Simulation summary

According to PBE, CsP₂Rh₂ (#139) has a net magnetisation per formula unit of 0.00 μB.

At the PBE level, Cs5CrS4 (P42/nmc) shows a total spin moment per formula unit of 0.00 μB.

At the PBEsol level, B1 neodymium monosulfide (remark: other calculations of this phase find no net moment) shows a net magnetisation per formula unit of 3.62 μB.

At the HSE06+D3 level, Br₂Pb₃Se₂ (#166) shows a magnetic moment of 0.00 μB/formula unit.

According to r2SCAN, CCo₂LaSi (#63) has a total spin moment of 0.00 μB/formula unit.

According to r2SCAN, Fe₂Ga₃ (#164) (remark: other calculations of this phase find no net moment) has a magnetic moment per formula unit of 4.5 μB.

According to r2SCAN, CNV₆ (#14) has a total magnetic moment of 0.00 μB/formula unit.

At the PBEsol level, Fe₂HfIn (#123) (remark: another spin order may be lower) shows a total magnetic moment per formula unit of 0.99 μB.

According to r2SCAN+rVV10, C₆H₆ON₂S₂ (#14) has a magnetic moment of 0.00 μB/formula unit.

At the HSEsol level, zinc-blende indium phosphide (#216) shows a net magnetisation per formula unit of 0.00 μB.

According to r2SCAN, Ga₆Li₁₀O₃₈TeZn₂₁ (#143) has a total magnetic moment per formula unit of 0.00 μB.

At the r2SCAN level, BaLaPt2Si6 (Amm2) shows a magnetic moment per formula unit of 0.00 μB.